Simulation summary

Within r2SCAN+rVV10, BaCa2(CO3)2F2 (Cmcm) is found to have a conventional cell volume of 675.0 Å³, a number of formula units Z of 4 and a volume per atom of 12.98 Å³.
Within DFT-r2SCAN, PbSnO<sub>2</sub> (R3m) is found to have a conventional cell volume (hexagonal axes, 12 atoms) of 218.8 Å³ and a volume per atom of 18.24 Å³.
Within DFT-r2SCAN, Fe2P3Se (Pm) is found to have a conventional cell volume (Z = 1) of 82.38 Å³.
stannite Cu<sub>2</sub>CdSnTe<sub>4</sub> was studied in DFT-r2SCAN, where its conventional cell volume (Z = 2) equals 483.9 Å³ and its volume per atom equals 30.24 Å³.
ScInAl<sub>2</sub>N<sub>4</sub> (P-4m2) was studied in r2SCAN+rVV10, where its conventional cell volume equals 100.3 Å³ and its number of atoms in the cell equals 8.
Within DFT-r2SCAN, MgCu2 (Fd-3m) is found to have a conventional cell volume (Z = 8) of 336.7 Å³.
Within PET-MAD-S 1.6 (machine-learned potential), CsHPo (Amm2) is found to have a conventional cell volume of 450.5 Å³ and a number of atoms in the cell of 12.
rhombohedral potassium niobium oxide (R3m) was studied in mBEEF, where its conventional cell volume (hexagonal axes) equals 200.6 Å³ and its number of atoms in the cell equals 15.
cubic perovskite GeTiO<sub>3</sub> was studied in DFT-PBE, where its conventional cell volume (5 atoms) equals 58.52 Å³ and its volume per atom equals 11.70 Å³.
Cs<sub>3</sub>Mo<sub>2</sub>F<sub>9</sub> (R3m) was studied in DFT-PBE, where its conventional cell volume (hexagonal axes) equals 873.6 Å³, its number of atoms in the cell equals 42 and its volume per atom equals 20.80 Å³.
Zr10AlCd6Sn (P-31m) was studied in DFT-PBEsol, where its conventional cell volume (18 atoms) equals 377.5 Å³ and its volume per atom equals 20.97 Å³.
Within DFT-r2SCAN, Nb<sub>2</sub>MnSi<sub>2</sub> (P4/mbm) (remark: not the ground state) is found to have a conventional cell volume (Z = 2) of 150.2 Å³ and a volume per atom of 15.02 Å³.
SnSiO4 (C2221) was studied in MACE-MPA-0 (machine-learned potential), where its conventional cell volume (24 atoms) equals 430.3 Å³.
MgIr<sub>3</sub> (Imm2) was studied in MS-B86bl, where its conventional cell volume equals 113.9 Å³, its number of formula units Z equals 2 and its volume per atom equals 14.24 Å³.
Na₂HgGeO₄ (#25) was studied in DFT-PBE, where its conventional cell volume (Z = 1) equals 100.3 Å³.
W10Ge10Si9 (P-4) was studied in DFT-r2SCAN, where its conventional cell volume equals 442.5 Å³ and its number of formula units Z equals 1.
Within PET-OMat-S (machine-learned potential), CrWRh<sub>10</sub> (Cm) is found to have a conventional cell volume of 336.5 Å³, a number of atoms in the cell of 24 and a volume per atom of 14.02 Å³.
Within DFT-PBEsol, CrNi5Zn4 (P4/mmm) is found to have a conventional cell volume of 113.1 Å³ and a number of atoms in the cell of 10.
Pb<sub>2</sub>HfSnO<sub>6</sub> (P4/mmm) was studied in DFT-PBE, where its conventional cell volume equals 143.7 Å³ and its number of atoms in the cell equals 10.
Within LAK, Rb2MgI4 (I4/mmm) is found to have a conventional cell volume of 619.3 Å³, a number of atoms in the cell of 14 and a volume per atom of 44.23 Å³.
La<sub>2</sub>TiN<sub>2</sub>Se<sub>2</sub> (I4/mmm) was studied in DFT-PBEsol, where its conventional cell volume (14 atoms) equals 254.2 Å³.
Within SevenNet-l3i5 (machine-learned potential), MgCo2P2 (I4/mmm) is found to have a conventional cell volume (Z = 2) of 128.0 Å³ and a volume per atom of 12.80 Å³.
Within DFT-r2SCAN, NbMo3 (Immm) is found to have a conventional cell volume (Z = 4) of 258.4 Å³.
Ba4CaPdSi8B4O28 (Fmm2) was studied in PBE0, where its conventional cell volume equals 2449 Å³ and its number of formula units Z equals 4.